crystal & space group & functional & remark & result \\
\hline
cubic ZnSe & - & PBEsol & - & volume of the conventional unit cell (8 atoms) 179.2 Å³ \\
Al$_{5}$P$_{3}$As$_{2}$ & #119 & PBEsol & - & volume of the unit cell 428.3 Å³; number of formula units Z 2; volume per atom 21.42 Å³ \\
LiTiRuSb & F-43m & PET-OMat-S+D3(BJ) (machine-learned potential) & - & volume of the conventional unit cell 236.1 Å³; number of atoms in the cell 16 \\
ZnTe & #160 & LDA & - & cell volume V (hexagonal axes) 492.3 Å³; number of atoms in the cell 18 \\
Ti$_{2}$NbCo$_{3}$ & #74 & PET-OMat-S (machine-learned potential) & - & volume of the unit cell 321.6 Å³; number of atoms in the cell 24 \\
AuBSe2 & P3m1 & PBE & - & volume of the conventional unit cell 85.09 Å³; number of atoms in the cell 4 \\
MgAgInGa & #160 & r2SCAN & - & cell volume (hexagonal axes) 250.8 Å³; number of atoms in the cell 12; volume per atom 20.90 Å³ \\
AgB & #166 & r2SCAN & - & conventional cell volume (hexagonal axes) 147.9 Å³; number of atoms in the cell 12 \\
Cs4PdBr2 & I-42d & r²SCAN+rVV10 & - & conventional cell volume (28 atoms) 1182 Å³ \\
ordered Ba$_{0.5}$Ca$_{0.5}$As & #187 & LDA & - & unit-cell volume 118.4 Å³; number of atoms in the cell 4 \\
PbTiO$_{3}$ & #160 & MACE-MPA-0 (machine-learned potential) & - & unit-cell volume (hexagonal axes, Z = 3) 195.3 Å³ \\
Pt2AuZn3 & P4/mmm & rSCAN & - & unit cell volume (6 atoms) 88.29 Å³ \\
Mg3Ge2O5(OH)4 & P31m & r²SCAN+rVV10 & - & volume of the unit cell (18 atoms) 186.8 Å³ \\
Cl$_2$F$_4$PtRb$_2$ & #139 & r²SCAN+rVV10 & - & unit-cell volume 352.6 Å³; number of atoms in the cell 18 \\
Au5Pd & P4/mmm & r2SCAN & - & cell volume V 102.5 Å³; number of formula units Z 1 \\
Zr2GaN & R-3m & HSE06 & - & volume of the unit cell (hexagonal axes, Z = 3) 191.4 Å³; volume per atom 15.95 Å³ \\
ZrCr$_{3}$N$_{4}$ & #65 & CHGNet 0.3.0 (machine-learned potential) & - & unit cell volume 154.9 Å³; number of formula units Z 2 \\
WMo & #166 & PET-OMAD-S (machine-learned potential) & - & volume of the conventional unit cell (hexagonal axes) 95.70 Å³; number of formula units Z 3 \\
Ta3Zn & Pm-3n & HSEsol & - & conventional cell volume 133.7 Å³; number of atoms in the cell 8 \\
Rb$_{3}$Ce$_{2}$BiSe$_{6}$ & #12 & r²SCAN+rVV10 & - & unit cell volume 779.5 Å³; number of formula units Z 2 \\
Ti$_{3}$SiC & #62 & PET-OMAD-S (machine-learned potential) & - & volume of the unit cell (Z = 4) 263.8 Å³; volume per atom 13.19 Å³ \\
TiSiN2O & Cc & MACE-MPA-0+D3(BJ) (machine-learned potential) & doubtful: it relaxed to a cell whose proportions differ from the given one's by over 8% & cell volume V (20 atoms) 267.7 Å³ \\
HfPtSb & #62 & r2SCAN & - & conventional cell volume (12 atoms) 244.8 Å³ \\
In$_{3}$GaPAs$_{3}$ & #160 & LDA & - & conventional cell volume (hexagonal axes, 24 atoms) 609.5 Å³; volume per atom 25.40 Å³ \\
Hf$_{2}$Nb$_{2}$C$_{3}$N & #160 & LDA & - & volume of the conventional unit cell (hexagonal axes) 269.5 Å³; number of atoms in the cell 24 \\
TiCo4Pt & F-43m & r2SCAN & doubtful & unit-cell volume (24 atoms) 296.0 Å³ \\
4H-SiC & P63mc & PBEsol & - & volume of the conventional unit cell 83.11 Å³; number of formula units Z 4; volume per atom 10.39 Å³ \\
Al$_{5}$CuNi$_{4}$ & #12 & SevenNet-0 (machine-learned potential) & - & volume of the unit cell (20 atoms) 265.0 Å³ \\
LuTa$_{3}$O$_{9}$ & #11 & HSEsol & - & cell volume 292.8 Å³; number of atoms in the cell 26; volume per atom 11.26 Å³ \\
Ba$_{3}$Co(CN)$_{3}$ & #176 & r²SCAN+rVV10 & - & unit cell volume 405.6 Å³; number of formula units Z 2; volume per atom 20.28 Å³ \\
Fe$_{2}$CoNiB$_{4}$ & #8 & r2SCAN & doubtful & volume of the conventional unit cell (16 atoms) 125.4 Å³ \\
Tl$_{2}$AsF$_{5}$ & #42 & r²SCAN+rVV10 & - & conventional cell volume (Z = 4) 589.4 Å³ \\